According to r2SCAN+rVV10, Bi2Ag3Fr3 [R-3m] has a nearest-neighbour Ag–Bi distance of 2.78 Å, a nearest-neighbour Fr–Bi distance of 3.87 Å and a closest Fr–Fr contact distance of 4.00 Å.
At the r²SCAN level, Nb2YbO6 [C2/m] shows a magnitude of the Yb spin magnetic moment with spin-orbit coupling of 0.19 μ_B and a net spin moment with SOC of 0.07 μB per formula unit.
According to r2SCAN+rVV10, a K (100) [Im-3m]/MgO (100) [Fm-3m] junction (remark: this method failed a lab check: work of separation) has an ideal work of separation (W_sep) of 0.20 J/m².
According to r2SCAN+rVV10, ordered CdTe0.25Se0.75 [R3m] (at T = 300 K) has a frequency at 50% cumulative lattice thermal conductivity of 27 cm^-1 and a frequency at 90% cumulative lattice thermal conductivity of 76 cm^-1.
At the r²SCAN level, Mn2CoS4 [C2/m] shows a density ρ of 4.28 g/cm^3.
At the r2SCAN+rVV10 level, Y6Sb5Te [C2/m] shows a n(Y 4d) per atom summed over filled states of 2.0, a n(Sb 5s) per atom summed over filled states of 1.5, a DOS-weighted average of E − EF over occupied Sb 5s states of -9.61 eV, a n(Sb 5p) per atom summed over filled states of 3.9, a DOS-weighted average of E − EF over occupied Sb 5p states of -2.73 eV and a n(Te 5s) per atom summed over filled states of 1.6.
At the HSE06 level, PbKOF [F-43m] shows a calculated band gap of 3.86 eV.
According to r2SCAN+rVV10, Y5SiTe4 [I4/m] has a reflectance at a wavelength of 450 nm of 29 %, a reflectance at a wavelength of 550 nm of 29 %, a reflectance at a wavelength of 633 nm of 26 % and a reflectance at a wavelength of 650 nm of 25 %.
At the r2SCAN+rVV10 level, a-Hf20.5Sc16.1O59.5N3.8 (remark: a learned potential made the glass) shows a density ρ of 7.297 g/cm^3, a modulus of elasticity in tension of 155.349 GPa, an avg. CN of cations of 6.186, a bond length (mean) of 2.116 Å and a ΔEf of -3.630 eV/atom.
At the r²SCAN level, the (110) surface of Zn2Re2O9 [C2/m] shows an E_surf of 0.17 J/m².
At the r2SCAN with HSE06 band edges level, S_F in YSeF [P2_1/m] (site multiplicity 2, Wyckoff letter e, coordinates 1.02 0.25 0.55) shows a (0/-1) level relative to the valence band maximum of 0.86 eV and a (0/-1) level's depth below the conduction band minimum of 2.19 eV.
At the r2SCAN+D3(BJ) level, ordered ZrBr2.5Cl0.5 [Amm2] shows a bulk modulus K of 14 GPa.
According to r²SCAN, N_i in GaN has a (+3/+2) level relative to the valence band maximum of -0.53 eV, a (+2/+1) level relative to the valence band maximum of -0.17 eV, a (+1/0) level relative to the valence band maximum of 1.48 eV and a (0/-1) level relative to the valence band maximum of 2.05 eV.
At the r²SCAN level, Ni9Ge [Cmmm] shows a cell volume per atom of 10.8 Å³ per atom.
According to r2SCAN+rVV10, Fe3At8 [C2/m] has a cell volume per atom of 39.3 Å³ per atom.
According to r2SCAN+rVV10, Pnnm FeAs2(010) on P42/mnm SnO2(100) has an ideal work of separation (W_sep) of 1.19 J/m², a shortest distance across the interface of 1.77 Å and a dipole potential step across the interface of -1.14 eV.
According to r²SCAN, Pt7La3B2 [R-3m] has a width of the hyperbolic region of 0.00 eV and a mean imaginary part of the interband dielectric function from 800 to 2500 nm of 34.
According to r2SCAN+rVV10 shifted to the HSE06 gap, C20H18B2N2O12 [P-1] has a photon energy hν at the 1 per micron onset of direct absorption of 4.26 eV, a calculated absorption threshold measured from the band-gap energy of 0.13 eV, a photon energy hν at the 10 per micron onset of direct absorption of 4.33 eV, a direct contribution to the absorption coefficient at 589 nm of 0.00 per μm and an ideal PCE at 0.5 μm absorber thickness (direct transitions only) of 0.0 %.
At the r²SCAN level, GaTi2ZrC [P4/mmm] shows a mean atoms-in-molecules (AIM) charge on Zr of 1.42 e, a mean atoms-in-molecules (AIM) charge on Ti of 1.26 e, a mean atoms-in-molecules (AIM) charge on Ga of -1.60 e and a mean atoms-in-molecules (AIM) charge on C of -2.35 e.
According to r²SCAN, a CrHoB4(100) slab [Pbam] (terminated by B (out of HoCrB2), with B, HoCrB (out of HoCrB2) and B beneath) has a mean in-plane tensile surface stress of 1.0 N/m.
At the HSE06 level, scheelite-type BiLiF4 shows a calculated band gap of 6.27 eV.
According to PBEsol, CrCoNi2 [P4/mmm] (remark: doubtful) has a density of electronic states g(E) within roughly 0.2 eV on either side of the Fermi level of 1.157 states/eV per atom, an average band velocity magnitude at EF of 2.165 10⁵ m/s, a spin polarization P close to the Fermi level of 79.71 %, a VRH shear modulus G of 131.4 GPa, a modulus of elasticity (Hill average) of 331.1 GPa and a single-crystal elastic constant C11 of 338.5 GPa.
At the r²SCAN level, Sc4C2BiAs [P-6m2] shows a small-sphere absorption in water over the 400–700 nm range of 18 μm²/μm³ and a small-sphere absorption in water over the 700–1350 nm range of 7.3 μm²/μm³.
According to r2SCAN + SOC, hole-type charge carriers in Zn2Ca2P3 [C2/m] (remark: The undoped crystal's own electrons and holes change the coefficient by 10 μV/K or more up to 10¹⁸ per cm³ at 600 K and up to 10¹⁹ at 900 K, and the second set's often at heavier doping and lower temperature too. Those values hang on the gap, and on giving electrons and holes the same relaxation time. r2SCAN usually makes a gap too narrow. HSE06 gives these bands a gap of 0.98 eV) has a peak thermoelectric power factor per relaxation time at 300 K of 7.9 ×10¹⁰ W/(m K² s), a peak thermoelectric power factor per relaxation time at 600 K of 16 ×10¹⁰ W/(m K² s) and a peak thermoelectric power factor per relaxation time at 900 K of 22 ×10¹⁰ W/(m K² s).
At the r²SCAN level, Sr2MgAg3Sn4 [P-4m2] shows a reflectance at a wavelength of 450 nm of 44 %, a reflectance at a wavelength of 550 nm of 42 %, a reflectance at a wavelength of 633 nm of 44 % and a reflectance at a wavelength of 650 nm of 47 %.
At the r²SCAN level, Os2Zr4N [Fd-3m] shows a mean atoms-in-molecules (AIM) charge on Zr of 1.57 e, a mean atoms-in-molecules (AIM) charge on Os of -2.19 e and a mean atoms-in-molecules (AIM) charge on N of -1.88 e.
According to r²SCAN, EuCaH2Cl2 [P4mm] has a nearest-neighbour Ca–H distance of 2.36 Å, a nearest-neighbour Eu–H distance of 2.41 Å, a nearest-neighbour Ca–Cl distance of 2.96 Å and a nearest-neighbour Eu–Cl distance of 2.98 Å.
At the r²SCAN level, Nb6RuPd [I4/mmm] shows a reflectance at a wavelength of 450 nm of 59 %, a reflectance at a wavelength of 550 nm of 66 %, a reflectance at a wavelength of 633 nm of 68 % and a reflectance at a wavelength of 650 nm of 69 %.
According to r2SCAN + SOC, holes in pyrochlore Lu2Ge2O7 [Fd-3m] has a S (600 K, doping 1e+18 cm⁻³) of 823 μV K⁻¹, a S (600 K, doping 1e+19 cm⁻³) of 625 μV K⁻¹, a S (600 K, doping 1e+20 cm⁻³) of 427 μV K⁻¹ and a S (600 K, doping 1e+21 cm⁻³) of 230 μV K⁻¹.
According to r2SCAN+U+rVV10, Ti2LiI6 [P-1] has a hole effective mass at 11 degrees from the direction perpendicular to the ab plane of 15 m₀ and a mh* (17° from b*) of 29 m₀.
According to r²SCAN, Co3FeTi4 [P4/mmm] has a bare Drude plasma energy of 4.43 eV, a first (lowest) plasmon energy of 8.85 eV, an absorptance averaged over the solar spectrum in the opaque limit of 47 %, a visible light transmittance of a 10 nm film of 18 %, a width of the hyperbolic region of 0.00 eV and a mean imaginary part of the interband dielectric function from 800 to 2500 nm of 14.
At the PET-OMat-S (machine-learned potential) level, Al3Ga2In2P7 [R3m] shows a single-crystal elastic constant C44 of 36.78 GPa, a Hill-averaged Poisson ratio of 0.260, a HV (empirical estimate) of 6.257 GPa, a polycrystalline longitudinal sound velocity of 6.015 km/s, a polycrystalline transverse sound velocity of 3.425 km/s and a ΘD (elastic) of 402.1 K.